Computed values

DFT-r2SCAN gives a random substitutional alloy of Si1.5Ge1.5N4 in P6_3/m, #176 an enthalpy of mixing of 8.6 meV/atom, a regular-solution interaction parameter of 0.080 eV per shared site, a crystallographic density Dx of 4.34 g/cm³ and a volume expansion relative to Vegard's rule of -0.2 %. r²SCAN+U gives a random substitutional alloy of Mg0.375Ni0.625WO4 in P2/c, #13 an enthalpy of mixing of 0.6 meV/atom, a regular-solution interaction parameter of 0.014 eV per shared site, a crystallographic density Dx of 7.53 g/cm³ and a volume expansion relative to Vegard's rule of -0.1 %. DFT-r2SCAN gives a random alloy of BaRu0.5Cr1.5As2 in I4/mmm an enthalpy of mixing of 30.0 meV/atom, a regular-solution interaction parameter of 0.399 eV per shared site, a crystallographic density Dx of 6.18 g/cm³ and a volume expansion relative to Vegard's rule of 0.0 %. DFT-r2SCAN gives a random substitutional alloy of ZnSb0.5Ta1.5O6 in P4_2/mnm, #136 an enthalpy of mixing of 2.8 meV/atom, a regular-solution interaction parameter of 0.068 eV per shared site, a crystallographic density Dx of 7.95 g/cm³ and a volume expansion relative to Vegard's rule of 0.2 %. r²SCAN+rVV10 gives a random substitutional alloy of Ga0.246In0.754P in F-43m, #216 an enthalpy of mixing of 15.0 meV/atom, a regular-solution interaction parameter of 0.161 eV per shared site, a crystallographic density Dx of 4.65 g/cm³ and a volume expansion relative to Vegard's rule of -0.1 %. r²SCAN+U predicts that a random alloy of Sr0.5Ca0.5V3O7 in Pnma has an enthalpy of mixing of 3.4 meV/atom, a regular-solution interaction parameter of 0.147 eV per shared site, a net spin magnetization of 0.00 μB/atom, a crystallographic density Dx of 3.72 g/cm³ and a volume expansion relative to Vegard's rule of -0.4 %. DFT-r2SCAN gives a random substitutional alloy of ZnS0.364Se0.636 in F-43m, #216 an enthalpy of mixing of 7.3 meV/atom, a regular-solution interaction parameter of 0.063 eV per shared site, a crystallographic density Dx of 4.91 g/cm³ and a volume expansion relative to Vegard's rule of -0.1 %. DFT-r2SCAN predicts that a random substitutional alloy of Zn0.375Mg0.625SiP2 in I-42d, #122 has an enthalpy of mixing of 11.8 meV/atom, a regular-solution interaction parameter of 0.201 eV per shared site, a crystallographic density Dx of 2.67 g/cm³ and a volume expansion relative to Vegard's rule of 0.1 %.